First-principles data

Formula & Space group & System & Theory & E_f [eV per atom] \\
\hline
Zn0.75Cr0.25O & P63/mmc & random alloy & r2SCAN & -1.59 \\